Formula & Symmetry & Functional & Antiferromagnetic transition temperature [K] & Mean-field ordering temperature [K] & Curie–Weiss temperature [K] & Magnon bandwidth [meV] & Maximum spin-wave velocity [km s⁻¹] & Slowest magnon speed [km s⁻¹] & experiment \\
\hline
LiFe2F6 & P42/mnm & r²SCAN+U & 179 & 429 & 162 & 83 & 8.9 & 5.4 & LiFe2F6 (tri-rutile): Néel temperature 105 K \\